Simulation summary

compound, method, remark, result
Fm-3m GdSb(100) on Fm-3m TiN(100), r2SCAN+rVV10, -, work per unit area to separate the interface into two free surfaces 0.918 J/m2; shortest nearest-neighbour distance across the interface 2.66 Å; contact potential difference V_CPD 1.25 eV
Gd3NbO7(100) (Cmcm) on an AlSb(110) (F-43m) substrate, r2SCAN+rVV10, -, work per unit area to separate the interface into two free surfaces 1.59 J/m2; shortest nearest-neighbour distance across the interface 1.75 Å; interface dipole potential -3.00 eV
"Cu(100) (Fm-3m) on a RbTmO2(10-14) (R-3m) substrate, lattice match 3", r2SCAN+rVV10, this method failed a lab check: work of separation, work per unit area to separate the interface into two free surfaces 0.898 J/m2
MgF2(100) (P42/mnm) on a SnTe(100) (Fm-3m) substrate, r2SCAN+rVV10, -, work per unit area to separate the interface into two free surfaces 0.317 J/m2; shortest nearest-neighbour distance across the interface 2.79 Å; interface dipole potential 0.218 eV